First-principles data

We ran r2SCAN with HSE06 band edges on a native O interstitial (O_i) in potassium metatitanate (K2TiO3) (Cmcm) (in the growth that favours it most) (remark: further charges may be stable) and found that its formation energy E_f of the defect with charge 0 for a Fermi level at the top of the valence band is 1.46 eV, its formation energy E_f of the defect with charge -1 for a Fermi level at the top of the valence band is 4.44 eV and its formation energy E_f of the defect with charge -2 for a Fermi level at the top of the valence band is 7.55 eV.
When a native I interstitial (I_i) in Rb3Tl2I5 (rubidium thallium iodide) (C2/m) (in the growth that favours it most) is calculated with r2SCAN+rVV10 with HSE06 band edges, the formation energy E_f of the defect with charge +1 for a Fermi level at the top of the valence band is 1.15 eV, the formation energy E_f of the defect with charge 0 for a Fermi level at the top of the valence band is 1.88 eV and the formation energy E_f of the defect with charge -1 for a Fermi level at the top of the valence band is 3.78 eV.